DFT results

K2B2S7 [C2/c], electrons by HSE06+SOC -> thermoelectric power (TEP) at 900 K with doping of 1e+18 per cubic centimetre -727 μV/K, thermoelectric power (TEP) at 900 K with doping of 1e+19 per cubic centimetre -529 μV/K, thermoelectric power (TEP) at 900 K with doping of 1e+20 per cubic centimetre -331 μV/K, thermoelectric power (TEP) at 900 K with doping of 1e+21 per cubic centimetre -135 μV/K
triclinic ordered GeSe0.75S0.25 [P-1], p-type carriers by r2SCAN+SOC (remark: The undoped crystal's own electrons and holes change the coefficient by 10 μV/K or more up to 10¹⁸ per cm³ at 900 K, and the second set's often at heavier doping and lower temperature too. Those values hang on the gap, and on giving electrons and holes the same relaxation time. r2SCAN usually makes a gap too narrow. HSE06 gives these bands a gap of 1.43 eV) -> thermoelectric power (TEP) at 900 K with doping of 1e+18 per cubic centimetre 616 μV/K, thermoelectric power (TEP) at 900 K with doping of 1e+19 per cubic centimetre 508 μV/K, thermoelectric power (TEP) at 900 K with doping of 1e+20 per cubic centimetre 314 μV/K, thermoelectric power (TEP) at 900 K with doping of 1e+21 per cubic centimetre 138 μV/K
keutschite (Cu2AgAsS4), p-type carriers by r2SCAN+SOC (remark: The undoped crystal's own electrons and holes change the coefficient by 10 μV/K or more up to 10¹⁹ per cm³ at 600 K and up to 10²⁰ at 900 K, and the second set's often at heavier doping and lower temperature too. Those values hang on the gap, and on giving electrons and holes the same relaxation time. r2SCAN usually makes a gap too narrow. HSE06 gives these bands a gap of 1.21 eV) -> thermoelectric power (TEP) at 900 K with doping of 1e+18 per cubic centimetre 3 μV/K, thermoelectric power (TEP) at 900 K with doping of 1e+19 per cubic centimetre 169 μV/K, thermoelectric power (TEP) at 900 K with doping of 1e+20 per cubic centimetre 338 μV/K, thermoelectric power (TEP) at 900 K with doping of 1e+21 per cubic centimetre 176 μV/K
triclinic RhSO4F [P-1], p-type carriers by HSE06+SOC -> thermoelectric power (TEP) at 900 K with doping of 1e+18 per cubic centimetre 826 μV/K, thermoelectric power (TEP) at 900 K with doping of 1e+19 per cubic centimetre 628 μV/K, thermoelectric power (TEP) at 900 K with doping of 1e+20 per cubic centimetre 430 μV/K, thermoelectric power (TEP) at 900 K with doping of 1e+21 per cubic centimetre 234 μV/K